Calculated properties

Compound  Space group  Functional  Result
tetragonal BaMgPt₂Ga  I-4m2, tetragonal  r2SCAN  imaginary dielectric function ε2 (interband only) at 3 eV 9.6; imaginary dielectric function ε2 (interband only) at 5 eV 4.7
orthorhombic AuScTe₂  Amm2, orthorhombic  r²SCAN+rVV10  imaginary dielectric function ε2 (interband only) at 0.5 eV 5.5; imaginary dielectric function ε2 (interband only) at 0.75 eV 2.5; imaginary dielectric function ε2 (interband only) at 1 eV 3.6; imaginary dielectric function ε2 (interband only) at 1.25 eV 7.1; imaginary dielectric function ε2 (interband only) at 1.5 eV 14; imaginary dielectric function ε2 (interband only) at 2 eV 14
hexagonal Mg₂Al  P-62m, hexagonal  r2SCAN  imaginary dielectric function ε2 (interband only) at 0.5 eV 76; imaginary dielectric function ε2 (interband only) at 0.75 eV 55; imaginary dielectric function ε2 (interband only) at 1 eV 45; imaginary dielectric function ε2 (interband only) at 1.25 eV 58; imaginary dielectric function ε2 (interband only) at 1.5 eV 58; imaginary dielectric function ε2 (interband only) at 2 eV 24
monoclinic HfZr₅N₅  C2/m, monoclinic  r2SCAN  imaginary dielectric function ε2 (interband only) at 3 eV 7.2; imaginary dielectric function ε2 (interband only) at 5 eV 4.7
TiRhP  Pnma  r2SCAN  imaginary dielectric function ε2 (interband only) at 3 eV 18; imaginary dielectric function ε2 (interband only) at 5 eV 9.1
monoclinic Au₆Sn₂Sb  C2/m, monoclinic  r2SCAN  imaginary dielectric function ε2 (interband only) at 3 eV 10; imaginary dielectric function ε2 (interband only) at 5 eV 5.3
tetragonal IrPtGa₄  I4₁/amd, tetragonal  r2SCAN  imaginary dielectric function ε2 (interband only) at 0.5 eV 86; imaginary dielectric function ε2 (interband only) at 0.75 eV 38; imaginary dielectric function ε2 (interband only) at 1 eV 36; imaginary dielectric function ε2 (interband only) at 1.25 eV 23; imaginary dielectric function ε2 (interband only) at 1.5 eV 14; imaginary dielectric function ε2 (interband only) at 2 eV 5.6
orthorhombic Ca₂Co₃Ir₂B₄  Fmmm, orthorhombic  r2SCAN  imaginary dielectric function ε2 (interband only) at 3 eV 11; imaginary dielectric function ε2 (interband only) at 5 eV 7.0
VCr2Ge  P42/mmc  r2SCAN  imaginary dielectric function ε2 (interband only) at 3 eV 22; imaginary dielectric function ε2 (interband only) at 5 eV 9.6
orthorhombic TlCd₃O₄  Pmn2₁, orthorhombic  r2SCAN  imaginary dielectric function ε2 (interband only) at 0.5 eV 0.11; imaginary dielectric function ε2 (interband only) at 0.75 eV 0.02; imaginary dielectric function ε2 (interband only) at 1 eV 0.12; imaginary dielectric function ε2 (interband only) at 1.25 eV 2.1; imaginary dielectric function ε2 (interband only) at 1.5 eV 2.1; imaginary dielectric function ε2 (interband only) at 2 eV 2.3
LaRuH5  P21/m  r2SCAN  imaginary dielectric function ε2 (interband only) at 0.5 eV 5.4; imaginary dielectric function ε2 (interband only) at 0.75 eV 6.4; imaginary dielectric function ε2 (interband only) at 1 eV 7.6; imaginary dielectric function ε2 (interband only) at 1.25 eV 6.0; imaginary dielectric function ε2 (interband only) at 1.5 eV 5.9; imaginary dielectric function ε2 (interband only) at 2 eV 4.5
tetragonal Nb₄Co₄Si₇  I4/mmm, tetragonal  r2SCAN  imaginary dielectric function ε2 (interband only) at 3 eV 14; imaginary dielectric function ε2 (interband only) at 5 eV 12
orthorhombic zinc monoarsenide  Imm2, orthorhombic  r2SCAN  imaginary dielectric function ε2 (interband only) at 3 eV 7.0; imaginary dielectric function ε2 (interband only) at 5 eV 11
orthorhombic MgCu₂Zn₆  Immm, orthorhombic  r2SCAN  imaginary dielectric function ε2 (interband only) at 0.5 eV 87; imaginary dielectric function ε2 (interband only) at 0.75 eV 59; imaginary dielectric function ε2 (interband only) at 1 eV 37; imaginary dielectric function ε2 (interband only) at 1.25 eV 16; imaginary dielectric function ε2 (interband only) at 1.5 eV 14; imaginary dielectric function ε2 (interband only) at 2 eV 23
orthorhombic Cu₂GeTeSe₂  Imm2, orthorhombic  r2SCAN  imaginary dielectric function ε2 (interband only) at 3 eV 9.8; imaginary dielectric function ε2 (interband only) at 5 eV 6.8
tetragonal dibismuth tetroxide  I4/m, tetragonal  r2SCAN  imaginary dielectric function ε2 (interband only) at 3 eV 1.3; imaginary dielectric function ε2 (interband only) at 5 eV 2.5